* BaYPd2Ga2(11-20) surface (P-3m1, No. 164), t_film = 6.8 Å: DFT (r2SCAN) DOS within ~0.2 eV of EF 0.873 states/eV per atom
* SrIrNi (Imma), -0.8% uniaxial strain along [100]: DFT (r2SCAN) DOS within ~0.2 eV of EF 0.658 states/eV per atom, E_strained − E_unstrained 0.377 meV atom⁻¹, uniaxial stress σ (positive in tension) -1.172 GPa
* antiperovskite Gd3AlC: DFT (r2SCAN) DOS within ~0.2 eV of EF 0.496 states/eV per atom, DOS spin polarization near EF -31.37 %, maximum local spin moment 7.016 μ_B
* Au2AgZn (Pm): hybrid DFT (HSE06) DOS within ~0.2 eV of EF 0.240 states/eV per atom
* Sc4CoCu2Ga (R-3m), +1.2% biaxial strain in the (10-10) plane: SG4 DOS within ~0.2 eV of EF 0.643 states/eV per atom
* BaRh2P2 (I4/mmm, No. 139): rev-vdW-DF2 DOS within ~0.2 eV of EF 0.689 states/eV per atom
* Ag2SbS3 (Imm2, No. 44): hybrid DFT (HSE06) (remark: doubtful: the cell's symmetry or starting geometry may have kept it from a lower structure) DOS within ~0.2 eV of EF 0.088 states/eV per atom
* Fe2Co3Ni2(11-20) surface (R3m, No. 160), t_film = 3.7 Å: DFT (PBEsol) DOS within ~0.2 eV of EF 1.262 states/eV per atom, DOS spin polarization near EF -76.10 %, maximum local spin moment 2.916 μ_B
* In4BAs3Sb2 (Cm, No. 8): DFT (LDA) DOS within ~0.2 eV of EF 0.075 states/eV per atom
* TiMo2Pt2Al4 (C222, No. 21), 4 GPa: DFT (PBEsol) DOS within ~0.2 eV of EF 0.850 states/eV per atom
* Ni2Sn3 (P-3m1, No. 164), fixed Ni2In3 cell: DFT (LDA) DOS within ~0.2 eV of EF 0.505 states/eV per atom
* IrNiAg3Pt2 (Cm, No. 8): DFT (PBEsol) DOS within ~0.2 eV of EF 1.129 states/eV per atom, DOS spin polarization near EF -30.49 %, maximum local spin moment 0.621 μ_B